Computed values

HgTi$_8$ [I4/mmm] by PET-MAD-S 1.6 (machine-learned potential) => volume of the unit cell (Z = 2) 314.8 Å³